Ba3GeS5 (Pnma)
functional: r²SCANh
heat of formation: -1.91 eV/atom

SnAgSrTe3 (No. 11)
functional: r²SCAN+rVV10
heat of formation: -0.73 eV/atom

Co2Zr5SiGe3 (No. 156)
functional: r2SCAN meta-GGA
remark: doubtful: it includes the strain energy of another functional's geometry
heat of formation: -0.22 eV/atom

AlIn3Zn2O8 (No. 166)
functional: DFT (PBEsol)
heat of formation: -1.80 eV/atom

LaBa2C10O3 (No. 59)
functional: r2SCAN meta-GGA
heat of formation: -1.12 eV/atom

InBe2NaF8 (No. 12)
functional: r2SCAN meta-GGA
heat of formation: -3.17 eV/atom

BiLaO2Se (No. 11)
functional: SevenNet-l3i5 (machine-learned potential)
heat of formation: -2.04 eV/atom

Hf3GaN2 (No. 194)
functional: r2SCAN meta-GGA
heat of formation: -1.43 eV/atom